| crystal | symmetry | functional | unit cell volume [Å³] | number of formula units Z |
|---|---|---|---|---|
| MnO$_5$SrV | C2/c | r²SCAN+U | 415.7 | 4 |